DFT results

crystal & symmetry & functional & result \\
\hline
RuIr3 & Fmmm, No. 69 & PET-OMat-S (machine-learned potential) & volume of the conventional unit cell (Z = 4) 228.8 Å³ \\
SnPd5Ti6 & Cmmm, No. 65 & r2SCAN & volume of the conventional unit cell 385.2 Å³; number of atoms in the cell 24 \\
NaTl2BiF6 & C2/m & r2SCAN+rVV10 & volume of the conventional unit cell (20 atoms) 348.6 Å³; volume per atom 17.43 Å³ \\
SnPbSeTe & Pmm2, No. 25 & vdW-DF2 & volume of the conventional unit cell 287.8 Å³; number of formula units Z 2 \\
C11H8BrN3O & P-1, No. 2 & PET-OMat-S+D3(BJ) (machine-learned potential) & volume of the conventional unit cell (48 atoms) 510.6 Å³ \\
TaCrSrRaO6 & F-43m, No. 216 & r2SCAN & volume of the conventional unit cell (40 atoms) 519.2 Å³ \\
PtCo5 & P-62m & PBEsol & volume of the conventional unit cell 67.37 Å³; number of formula units Z 1; volume per atom 11.23 Å³ \\
Au2MnIn & Fm-3m, No. 225 & r2SCAN & volume of the conventional unit cell (Z = 4) 288.3 Å³ \\
Ni2LaGe2 & I4/mmm, No. 139 & PBEsol & volume of the conventional unit cell 168.8 Å³; number of atoms in the cell 10 \\
MoW3Se8 & P-6m2, No. 187 & optB86b-vdW & volume of the conventional unit cell (12 atoms) 247.2 Å³ \\
BiPd5Sc6 & Immm, No. 71 & r2SCAN & volume of the conventional unit cell (Z = 2) 456.2 Å³ \\
ReVTi2S8 & Imm2, No. 44 & r2SCAN+D3(BJ) & volume of the conventional unit cell 434.1 Å³; number of atoms in the cell 24 \\